Calculated properties

With rev-vdW-DF2, we obtain for rhombohedral GePb2C2 in #160 a volume of the unit cell (hexagonal axes) of 593.3 Å³ and a number of atoms in the cell of 30. Calculations on tetragonal InSe in #140 with PET-OMat-S (machine-learned potential) yield a volume of the unit cell (Z = 8) of 462.8 Å³. Calculations on hexagonal ZrMg2 in #194 with r2SCAN meta-GGA yield a volume of the unit cell (Z = 4) of 265.4 Å³. Calculations on orthorhombic ScLaO3 in #62 with DFT (PBEsol) yield a volume of the unit cell (20 atoms) of 262.1 Å³ and a volume per atom of 13.11 Å³. With r2SCAN meta-GGA, we obtain for cubic BiCs2Rb in #225 a volume of the unit cell (16 atoms) of 812.4 Å³. Calculations on hexagonal RuTiGe in #189 with r2SCAN meta-GGA yield a volume of the unit cell (9 atoms) of 134.4 Å³. Calculations on Heusler FeCo2Ge in #225 with r2SCAN meta-GGA yield a volume of the unit cell (16 atoms) of 185.3 Å³ and a volume per atom of 11.58 Å³. Calculations on ZrMo2O8 in C2/m with rev-vdW-DF2 yield a volume of the unit cell of 331.2 Å³ and a number of atoms in the cell of 22. Calculations on monoclinic Al2Sc3N5 in #12 with PET-OMAD-S (machine-learned potential) yield a volume of the unit cell (20 atoms) of 201.5 Å³. With DFT (PBEsol), we obtain for orthorhombic InIrS in #31 a volume of the unit cell (Z = 2) of 107.7 Å³ and a volume per atom of 17.95 Å³. Calculations on monoclinic CuAgYTe3 in #11 with r²SCAN+rVV10 yield a volume of the unit cell (12 atoms) of 314.6 Å³. Calculations on orthorhombic NiPtCo2Ru4 in #38 with DFT (PBEsol) yield a volume of the unit cell (Z = 2) of 200.0 Å³. With r2SCAN meta-GGA, we obtain for orthorhombic In4CdSr in #63 a volume of the unit cell of 657.8 Å³ and a number of formula units Z of 4. With BEEF-vdW, we obtain for tetragonal Ni2YSi2 in #139 a volume of the unit cell of 150.7 Å³ and a number of formula units Z of 2. With r²SCAN+D3(BJ), we obtain for rhombohedral GaRuF6 in #148 a volume of the unit cell (hexagonal axes) of 280.8 Å³ and a number of formula units Z of 3. Calculations on hexagonal NbBiSe4 in #187 with optB88-vdW yield a volume of the unit cell (6 atoms) of 157.2 Å³. Calculations on D022 ZrAl3 in I4/mmm with DFT (PBEsol) yield a volume of the unit cell (Z = 2) of 138.2 Å³. Calculations on tetragonal GaAuSe2 in #84 with r2SCAN meta-GGA yield a volume of the unit cell (8 atoms) of 246.2 Å³. Calculations on B6P2AsSb3 in P3m1 with DFT (PBEsol) yield a volume of the unit cell of 179.4 Å³ and a number of atoms in the cell of 12. Calculations on orthorhombic Bi2Sr3O in #63 with r²SCAN+rVV10 yield a volume of the unit cell of 732.7 Å³ and a number of formula units Z of 4. With DFT (PBEsol), we obtain for α-Ge3N4 a volume of the unit cell (28 atoms) of 349.1 Å³ and a volume per atom of 12.47 Å³. Calculations on monoclinic Au8Pt2NbTa in #12 with HSE06 hybrid DFT yield a volume of the unit cell (24 atoms) of 408.1 Å³ and a volume per atom of 17.00 Å³. Calculations on monoclinic Co2La8Sr in #12 with r2SCAN meta-GGA yield a volume of the unit cell (22 atoms) of 732.8 Å³. With DFT-LDA, we obtain for elpasolite Cs2NaBiF6 in Fm-3m a volume of the unit cell (40 atoms) of 710.3 Å³ and a volume per atom of 17.76 Å³. Calculations on orthorhombic NbTa3S8 in #44 with PBE+D3(BJ) yield a volume of the unit cell of 440.8 Å³ and a number of atoms in the cell of 24. Calculations on orthorhombic V3ZrC4 in #47 with HSE06 hybrid DFT yield a volume of the unit cell of 77.87 Å³, a number of atoms in the cell of 8 and a volume per atom of 9.734 Å³. With rVV10, we obtain for InSbS3 in P3m1 a volume of the unit cell of 122.0 Å³ and a number of formula units Z of 1. With DFT (PBEsol), we obtain for rhombohedral NbInO2 in #166 a volume of the unit cell (hexagonal axes) of 169.5 Å³ and a number of formula units Z of 3. With DFT-LDA, we obtain for rhombohedral MgCaS2 in #166 a volume of the unit cell (hexagonal axes) of 231.5 Å³ and a number of atoms in the cell of 12. Calculations on hexagonal Sn5Ca3 in #189 with r2SCAN meta-GGA yield a volume of the unit cell of 232.8 Å³ and a number of atoms in the cell of 8. With r2SCAN meta-GGA, we obtain for orthorhombic ZnCd2MgSe4 in #44 a volume of the unit cell of 851.7 Å³ and a number of formula units Z of 4. Calculations on rhombohedral CdPbSeTe in #160 with DFT (PBE) yield a volume of the unit cell (hexagonal axes, Z = 3) of 351.0 Å³.